| Formula | Symmetry | Functional | Result |
|---|---|---|---|
| Y2CuZnP2O2 | No. 115 | DFT (PBEsol) | unit cell volume 122.8 Å³; number of atoms in the cell 8 |
| perovskite CdSnO3 | - | PBE+D3(BJ) | cell volume V 251.9 Å³; number of formula units Z 4; volume per atom 12.59 Å³ |